Task: estimate the DFT (PBE) result for CoCu (R-3m).
Answer: cell volume (hexagonal axes) 68.81 Å³ and number of atoms in the cell 6